{"compound": "Cd2 K3 O6 Rh1", "space_group": "C2/m, monoclinic", "method": "r2SCAN", "per-atom electron population of the occupied O(2p) states": 5.1, "band center ε_2p − E_F of occupied O states [eV]": -2.61}